First-principles data

Sc5BiSe4 [Immm] by SevenNet-0 (machine-learned potential) => cell volume (Z = 2) 442.5 Å³, volume per atom 22.12 Å³
α-KrF2 [I4/mmm] by LDA => volume of the unit cell (Z = 2) 96.92 Å³